PBEsol predicts that SrGe5Te6 [C2/m] has a formation energy of -0.3 eV/atom.

r2SCAN gives a neutral vacant copper site in Cu4LaP3 [P4/nmm] (under copper-rich conditions) a unrelaxed formation energy of 0.17 eV and a change of net moment of 0.0 μB.

r2SCAN+rVV10 predicts that Y10Sb3Se7 [C2/m] has a mean Bader charge (Y) of 1.71 e, a mean Bader charge (Sb) of -1.90 e and a mean Bader charge (Se) of -1.62 e.

HSE06 gives the (110) surface plane of CaBa2F6 [Immm] (F termination above 2 F, from the bulk band edges) a surface electron affinity of 0.1 eV.